Simulation summary

We ran r2SCAN with HSE06 band edges on the strontium self-interstitial (Srᵢ) in Sr₂Bi₂O₇ (Imma) (μ_i fixed by the host's decomposition phases) (remark: further charges may be stable) and found that its formation energy in the 0 charge state with the Fermi level at the valence band maximum is 3.20 eV. We ran DFT (r2SCAN) on Hf2ZrN2 (R3m) and found that its e-ph resistivity at 300 K (I ∥ ab) is 108.7 micro-ohm cm, its c-axis ρ_e-ph at 300 K is 78.85 micro-ohm cm, its electron-phonon interaction constant lambda is 0.873 and its conduction-electron mean free path at 300 K is 2.168 nm. We ran DFT (r2SCAN) on Na2Li2TcO4 (C2/m) and found that its electron density-of-states effective mass is 15 mₑ, its effective density of states in the conduction band at 300 K is 1.5e+21 cm^-3, its energy of the next same-spin conduction band above the lowest conduction band is 0.23 eV, its m_h* is 30 mₑ, its hole density-of-states effective mass is 21 mₑ and its N_v at 300 K is 2.4e+21 cm^-3. When Ba₂SeS₆ (P-1) is calculated with r2SCAN+rVV10, the electron density-of-states effective mass is 2.6 mₑ, the effective density of states in the conduction band at 300 K is 1.1e+20 cm^-3, the energy separation to the next conduction band is 0.04 eV, the m_h* is 2.1 mₑ, the hole density-of-states effective mass is 2.7 mₑ and the N_v at 300 K is 1.1e+20 cm^-3. We ran r2SCAN+rVV10 with HSE06 band edges on a missing mercury atom (v(Hg)) in Cu₂HgSiTe₃Se (Cm) (under the most favorable growth conditions for the defect) and found that its formation energy in the 0 charge state with the Fermi level at the valence band maximum is 1.28 eV, its formation energy in the -1 charge state with the Fermi level at the valence band maximum is 1.30 eV and its formation energy in the -2 charge state with the Fermi level at the valence band maximum is 1.39 eV. When Hf₃Cu₄ (I4/mmm) is calculated with DFT (r2SCAN), the resistivity–mean free path product along the worst axis is 47.1 ×10⁻¹⁶ Ω m² and the transport spin polarization P_t is -18 %. When Cs2BaPa2O7 (I4/mmm) is calculated with DFT (r2SCAN), the electron density-of-states effective mass is 9.4 mₑ, the effective density of states in the conduction band at 300 K is 7.2e+20 cm^-3, the energy separation to the next conduction band is 0.00 eV, the m_h* is 1.7 mₑ, the hole density-of-states effective mass is 1.8 mₑ and the N_v at 300 K is 6.2e+19 cm^-3. We ran MN12-SX on GaBP₂ (P-4m2) (under uniaxial strain of +0.5% in the [001] direction) and found that its theoretical smallest direct gap is 1.498 eV.